First-principles data

r2SCAN meta-GGA run on FGeN [Cmc21, orthorhombic] finished: NLO coefficient d_powder = 3.57 pm/V, largest second-harmonic generation d coefficient for all-parallel polarisations = 6.10 pm/V, Miller's delta = 0.267 pm/V
r2SCAN meta-GGA run on MgMnS2 (magnesium manganese sulfide) [R3m, rhombohedral] finished: Mn–S nearest-neighbor distance = 2.42 Å, Mg–S nearest-neighbor distance = 2.43 Å
HSE06 hybrid DFT run on KSmF4 (potassium samarium fluoride) [Pnma, orthorhombic] (remark: 4f levels left out) finished: computed band gap = 9.54 eV
r2SCAN+U run on CrO12P3Ti2 [C2/c, monoclinic] finished: largest local spin moment inside an integration sphere = 3.23 μB, ΔE (lowest non-altermagnetic order minus lowest altermagnetic order) = -47 meV per magnetic atom